First-principles data

Calculations on CaVF5 [C2/c] with r²SCAN+U yield a √⟨u²⟩ per Cartesian component for Ca at 0 K of 0.047 Å, a √⟨u²⟩ per Cartesian component for V at 0 K of 0.039 Å and a √⟨u²⟩ per Cartesian component for F at 0 K of 0.070 Å. Calculations on MnNa2O4Si [Pc, monoclinic] with r²SCAN+U yield a √⟨u²⟩ per Cartesian component for Na at 0 K of 0.065 Å, a √⟨u²⟩ per Cartesian component for Mn at 0 K of 0.046 Å, a √⟨u²⟩ per Cartesian component for Si at 0 K of 0.043 Å and a √⟨u²⟩ per Cartesian component for O at 0 K of 0.061 Å. Calculations on AgMgY [P-62m, hexagonal] with r2SCAN meta-GGA yield a √⟨u²⟩ per Cartesian component for Y at 0 K of 0.045 Å, a √⟨u²⟩ per Cartesian component for Mg at 0 K of 0.061 Å and a √⟨u²⟩ per Cartesian component for Ag at 0 K of 0.044 Å. Calculations on Mg2Te3 [C2/c, monoclinic] with r²SCAN+rVV10 yield a √⟨u²⟩ per Cartesian component for Mg at 0 K of 0.067 Å and a √⟨u²⟩ per Cartesian component for Te at 0 K of 0.043 Å.